{"compound": "YBiSe3", "space_group": "R3m, rhombohedral", "method": "r2SCAN+rVV10 shifted to the HSE06 gap", "theoretical blueshift of the absorption onset from the bandgap [eV]": 0.13, "absorption threshold for vertical transitions at α = 10 μm⁻¹ [eV]": 2.30, "direct optical absorption coefficient α at λ = 589 nm [per μm]": 5.2, "ideal solar conversion efficiency of a 0.5 micron thick PV cell without phonon-assisted absorption [%]": 26.8}
{"compound": "K6LiFe24S26Cl", "space_group": "Pmm2", "method": "r2SCAN shifted to the HSE06 gap", "theoretical blueshift of the absorption onset from the bandgap [eV]": 0.00, "absorption threshold for vertical transitions at α = 10 μm⁻¹ [eV]": 2.27, "direct optical absorption coefficient α at λ = 589 nm [per μm]": 5.5, "ideal solar conversion efficiency of a 0.5 micron thick PV cell without phonon-assisted absorption [%]": 30.3}
{"compound": "KNiFe2Br8", "space_group": "P1, triclinic", "method": "r2SCAN+U+rVV10 shifted to the HSE06 gap", "theoretical blueshift of the absorption onset from the bandgap [eV]": 0.20, "absorption threshold for vertical transitions at α = 10 μm⁻¹ [eV]": 2.68, "direct optical absorption coefficient α at λ = 589 nm [per μm]": 0.00, "ideal solar conversion efficiency of a 0.5 micron thick PV cell without phonon-assisted absorption [%]": 18.4}